crystal & space group & system & functional & remark & result \\
\hline
trigonal SrCa$_{2}$O$_{3}$ & P$\bar{3}$m1 & - & PBEsol & - & lowest optical phonon at the zone centre (negative if imaginary) 118.5 cm⁻¹; mean electronic relative permittivity 3.886; mean lattice thermal conductivity at 300 K 8.419 W/(m K); lattice thermal conductivity across the c axis at 300 K 8.880 W/(m K); lattice thermal conductivity along the c axis at 300 K 7.496 W/(m K); mean lattice thermal conductivity at 300 K with a single isotope of each element 8.489 W/(m K) \\
CaLa2YSb4 & P2/m & - & r²SCAN+rVV10 & - & electrons per atom (filled shells, La 5d) 2.0; electrons per atom (filled shells, La 4f) 0.2; band centre from the Fermi level (filled shells, La 4f) -0.74 eV; electrons per atom (filled shells, Y 4d) 1.9; electrons per atom (filled shells, Sb 5s) 1.6; band centre from the Fermi level (filled shells, Sb 5s) -8.14 eV \\
tetragonal Co$_{3}$Ir$_{3}$Ni$_{2}$Si$_{4}$ & I$\bar{4}$2m & - & HSE06 & - & longitudinal speed of sound in a polycrystal 5.513 km/s; transverse speed of sound in a polycrystal 2.656 km/s; elastic Debye temperature 378.2 K \\
orthorhombic Cd$_{3}$In & Cmcm & - & r²SCAN+rVV10, from the Fermi surface & - & mean plasma frequency 7.46 eV \\
melt-quenched amorphous Zn–In–Al–O (29.9 at.% Zn, 11.5 at.% In, 4.6 at.% Al and 54 at.% O) & - & - & r²SCAN+rVV10 & a learned potential made the glass & electronic dielectric constant 4.20; static dielectric constant 13.5 \\
rhombohedral Y$_{3}$ScO$_{6}$ & R$\bar{3}$ & hole transport & r²SCAN+SOC & The holes are so heavy that they may hop rather than move in bands, which the calculation assumes & Seebeck coefficient at 900 K (doping 1e+18 per cm³) 879 μV/K; Seebeck coefficient at 900 K (doping 1e+19 per cm³) 681 μV/K; Seebeck coefficient at 900 K (doping 1e+20 per cm³) 482 μV/K; Seebeck coefficient at 900 K (doping 1e+21 per cm³) 284 μV/K \\
tetragonal LaNi$_{4}$In$_{6}$ & I$\bar{4}$2m & - & v2-sregTM & - & calculated band gap 0.00 eV \\
BaScPt2Ga2 & P-3m1 & - & r2SCAN & - & plasma frequency 4.00 eV; rms Fermi velocity 5.05 ×10⁵ m/s; resistivity times mean free path 17.4 ×10⁻¹⁶ Ω m²; lowest plasma frequency 2.04 eV; highest plasma frequency 4.69 eV; resistivity times mean free path along best axis 13.4 ×10⁻¹⁶ Ω m² \\